## Fm-3m Li2S(111) on P-3m1 Ac2O3(0001)
r2SCAN+rVV10 with HSE06 band edges results
hole barrier from Li2S into Ac2O3: 0.237 eV
electron barrier from Ac2O3 into Li2S: -0.319 eV